First-principles data

Q: What does r²SCAN give for vanadium monoarsenide in P6̄m2?
A: The atomic volume is 15 Å3/atom.